Computed values

| crystal | space group | functional | result |
|---|---|---|---|
| scandium iron oxide ScFeO₃ | R3̄c | rSCAN | net magnetic moment μ 1.00 μ_B/atom |
| Y-Ti-Co compound YTi₂Co₃ | P4/mmm | r²SCAN | Fermi-level density of states 0.35 per eV per atom |
| barium niobium oxide Ba₃Nb₂O₇ | Cmmm | r2SCAN+rVV10 | visible light transmittance of a 10 nm film 96 %; spectral extent of optical hyperbolicity 0.51 eV; interband ε_2 averaged over 800–2500 nm 7.2 |
| lanthanum tantalum oxide La₅Ta₂O₁₂ | C2/m | r²SCAN | bulk modulus 142 GPa |